Simulation summary

Ti$_4$AlGeC$_2$ (P$\bar{6}$m2) was studied in LDA, where its cell volume V (Z = 1) equals 103.7 Å³.